DFT-r2SCAN run on HfSeS (P-3m1), (10-16) surface finished: surface energy = 0.36 J/m2
r²SCAN+rVV10 run on wurtzite zinc telluride (P6_3mc), (11-20) face finished: surface energy = 0.40 J/m2; vs measured: ZnTe (F-43m): surface energy = 0.56 J/m² ((110) face, fracture energy, fracture experiments)
DFT-r2SCAN run on LaCrS3 (Pnma), (001) surface, ending in S over La finished: surface energy = 0.85 J/m2
DFT-r2SCAN run on WScSi (Pnma), (210) face finished: surface energy = 2.13 J/m2
vdW-DF2 run on Mg3Au4Zn (P4/mmm), (110) surface, 9.2 Å film (remark: doubtful: it includes the strain energy of another functional's geometry) finished: surface energy = 0.48 J/m2
DFT-r2SCAN run on Nb2LiO5 (Cmcm), (023) face finished: surface energy = 0.88 J/m2
r²SCAN+rVV10 run on WMoCrC3 (P3m1), (11-20) surface, 4.3 Å film finished: surface energy = 3.99 J/m2
r²SCAN+rVV10 run on OF2 (Aea2), (010) surface finished: surface energy = 0.10 J/m2
DFT-PBEsol run on Sr2GeAsSb (P-1), (010) face, 14.0 Å thick film finished: surface energy = 0.27 J/m2
HISS run on In2Co (Fddd), (100) face, 5.2 Å thick film (remark: doubtful: it includes the strain energy of another functional's geometry) finished: surface energy = -0.21 J/m2
r²SCAN+SOC run on Hf4MoPd (P4/mmm), (110) surface, 9.4 Å film (remark: doubtful: it includes the strain energy of another functional's geometry) finished: surface energy = 1.89 J/m2
DFT-r2SCAN run on W4TiZr (F-43m), (331) face finished: surface energy = 3.25 J/m2
r²SCAN+U run on CrTc2O2F7 (C2/c), (100) surface (remark: may be polar) finished: surface energy = 0.98 J/m2
DFT-r2SCAN run on AlAgSeS (Cc), (010) face finished: surface energy = 0.47 J/m2
DFT-PBEsol run on SnAuPd4 (C2/m), (110) face, 10.7 Å thick film finished: surface energy = 1.66 J/m2
DFT-r2SCAN run on Ga2Ta4N (P4/mmm), (102) face finished: surface energy = 1.88 J/m2